Calculated properties

With PET-OMAD-S (machine-learned potential), we obtain for PdNiSi4 in P4/mmm (remark: doubtful: the cell and its end members may not have kept one structure) a NiSi2–PdSi2 mixing energy (Fm-3m endmembers as reference) of 12.31 meV/atom.